Simulation summary

When CaY2Mg in P4/mmm is calculated with r2SCAN, the Ca 3d PDOS at EF (states/eV/Ca atom) is 0.45 and the Y 4d PDOS at EF (states/eV/Y atom) is 1.05.